Calculated properties

1. Fr2KLuI6 (space group Fm-3m): r2SCAN+rVV10 volume of the conventional unit cell (Z = 4) 1920 Å³, volume per atom 47.99 Å³
2. monoclinic IrO<sub>3</sub>F (space group #14): r2SCAN+rVV10 volume of the conventional unit cell 471.2 Å³, number of atoms in the cell 40
3. orthorhombic copper antimony diselenide (space group #62): HSE06+D3 volume of the conventional unit cell 350.4 Å³, number of atoms in the cell 16
4. tetragonal KIr<sub>2</sub>As<sub>2</sub> (space group #139): r2SCAN meta-GGA volume of the conventional unit cell (10 atoms) 216.7 Å³, volume per atom 21.67 Å³
5. Y2AsN (space group P4/mmm): DFT-LDA volume of the conventional unit cell 74.95 Å³, number of formula units Z 1
6. tetragonal Th<sub>2</sub>AlSi<sub>2</sub> (space group #127): r2SCAN meta-GGA volume of the conventional unit cell 223.3 Å³, number of formula units Z 2, volume per atom 22.33 Å³
7. orthorhombic TaNb<sub>2</sub>Mn (space group #71): TM volume of the conventional unit cell 127.8 Å³, number of atoms in the cell 8
8. cubic Sc<sub>3</sub>SnC (space group #221): PET-OMat-S (machine-learned potential) volume of the conventional unit cell 93.26 Å³, number of atoms in the cell 5, volume per atom 18.65 Å³
9. tetragonal YPt<sub>6</sub>Ge (space group #123): r2SCAN meta-GGA volume of the conventional unit cell 129.7 Å³, number of atoms in the cell 8
10. orthorhombic Ga<sub>5</sub>NP<sub>3</sub>As (space group #44): DFT (PBEsol) volume of the conventional unit cell (Z = 2) 370.6 Å³, volume per atom 18.53 Å³
11. monoclinic Mg<sub>2</sub>Ag<sub>3</sub> (space group #12): r2SCAN meta-GGA volume of the conventional unit cell 178.1 Å³, number of atoms in the cell 10, volume per atom 17.81 Å³
12. trigonal CsCrSnCl<sub>6</sub> (space group #149): r2SCAN+U+rVV10 volume of the conventional unit cell 301.1 Å³, number of atoms in the cell 9, volume per atom 33.45 Å³